r²SCAN predicts that IrTa3Hf2 [#194] has an energy above hull of 0.0 meV/atom, a cohesive energy of 7.70 eV/atom, a states at Fermi level of 0.54 per eV per atom, an unenhanced Sommerfeld coefficient of 7.62 mJ/(mol K²), a density of 15.93 g/cm³ and a formation energy with spin-orbit coupling of -0.429 eV/atom.
r²SCAN gives AlMnCrV [#216] an energy above hull of 0.0 meV/atom, a cohesive energy of 4.02 eV/atom, a states at Fermi level of 0.10 per eV per atom, an unenhanced Sommerfeld coefficient of 1.00 mJ/(mol K²) and a density of 5.86 g/cm³.
r²SCAN gives Nb12Al3Sn [Pmmm] an energy above hull of 28 meV/atom, a cohesive energy of 5.93 eV/atom, a states at Fermi level of 1.32 per eV per atom, an unenhanced Sommerfeld coefficient of 49.8 mJ/(mol K²), a density of 7.69 g/cm³ and a formation energy with spin-orbit coupling of -0.226 eV/atom.
r²SCAN predicts that Rh5Mg2Si2Sb [#127] has an energy above hull of 37 meV/atom, a cohesive energy of 4.97 eV/atom, a states at Fermi level of 0.26 per eV per atom, an unenhanced Sommerfeld coefficient of 6.2 mJ/(mol K²), a density of 8.04 g/cm³ and a formation energy with spin-orbit coupling of -0.719 eV/atom.
r²SCAN predicts that YMn2GeN [Cmcm] has an energy above hull of 37 meV/atom, a cohesive energy of 4.71 eV/atom, a states at Fermi level of 0.39 per eV per atom, an unenhanced Sommerfeld coefficient of 4.55 mJ/(mol K²) and a density of 6.31 g/cm³.
r²SCAN gives ZrFe4Al8 [I4/mmm] an energy above hull of 0.0 meV/atom, a cohesive energy of 4.46 eV/atom, a states at Fermi level of 0.42 per eV per atom, an unenhanced Sommerfeld coefficient of 12.7 mJ/(mol K²) and a density of 4.81 g/cm³.
r²SCAN predicts that SnInPd4Sc2 [#166] has an energy above hull of 0.0 meV/atom, a cohesive energy of 4.65 eV/atom, a states at Fermi level of 0.47 per eV per atom, an unenhanced Sommerfeld coefficient of 8.80 mJ/(mol K²), a density of 8.92 g/cm³ and a formation energy with spin-orbit coupling of -0.884 eV/atom.
r2SCAN+rVV10 predicts that SrAlSb [Pnma] has an energy above hull of 99 meV/atom, a cohesive energy of 3.57 eV/atom, a states at Fermi level of 0.08 per eV per atom, an unenhanced Sommerfeld coefficient of 0.57 mJ/(mol K²), a density of 4.32 g/cm³ and a formation energy with spin-orbit coupling of -0.738 eV/atom.
r²SCAN predicts that NbHfSc2N4 [#10] has an energy above hull of 76 meV/atom, a cohesive energy of 6.92 eV/atom, a states at Fermi level of 0.32 per eV per atom, an unenhanced Sommerfeld coefficient of 6.08 mJ/(mol K²), a density of 7.75 g/cm³ and a formation energy with spin-orbit coupling of -1.916 eV/atom.
r²SCAN gives Zn4Rh3 [#148] an energy above hull of 0.0 meV/atom, a cohesive energy of 3.62 eV/atom, a states at Fermi level of 0.37 per eV per atom, an unenhanced Sommerfeld coefficient of 6.09 mJ/(mol K²) and a density of 10.14 g/cm³.
r²SCAN gives La3Pd2Sn3 [Cmcm] an energy above hull of 9 meV/atom, a cohesive energy of 4.68 eV/atom, a states at Fermi level of 0.39 per eV per atom, an unenhanced Sommerfeld coefficient of 7.28 mJ/(mol K²), a density of 7.69 g/cm³ and a formation energy with spin-orbit coupling of -0.961 eV/atom.
r²SCAN predicts that SnCu4Sb [#216] has an energy above hull of 167 meV/atom, a cohesive energy of 3.40 eV/atom, a states at Fermi level of 0.28 per eV per atom, an unenhanced Sommerfeld coefficient of 3.96 mJ/(mol K²), a density of 8.77 g/cm³ and a formation energy with spin-orbit coupling of 0.165 eV/atom.
r²SCAN gives Zn6TaZr [#123] an energy above hull of 49 meV/atom, a cohesive energy of 3.00 eV/atom, a states at Fermi level of 0.46 per eV per atom, an unenhanced Sommerfeld coefficient of 8.56 mJ/(mol K²), a density of 8.89 g/cm³ and a formation energy with spin-orbit coupling of -0.187 eV/atom.
r²SCAN gives Ga8Ag3Mg2 [#12] an energy above hull of 125 meV/atom, a cohesive energy of 2.63 eV/atom, a states at Fermi level of 0.32 per eV per atom, an unenhanced Sommerfeld coefficient of 9.8 mJ/(mol K²) and a density of 6.25 g/cm³.
r²SCAN gives Ni4Sb [#74] an energy above hull of 102 meV/atom, a cohesive energy of 4.23 eV/atom, a states at Fermi level of 0.94 per eV per atom, an unenhanced Sommerfeld coefficient of 11.05 mJ/(mol K²), a density of 9.63 g/cm³ and a formation energy with spin-orbit coupling of 0.003 eV/atom.
r2SCAN+rVV10 gives CaNi [R-3m] an energy above hull of 7 meV/atom, a cohesive energy of 3.65 eV/atom, a states at Fermi level of 0.67 per eV per atom, an unenhanced Sommerfeld coefficient of 3.16 mJ/(mol K²) and a density of 3.37 g/cm³.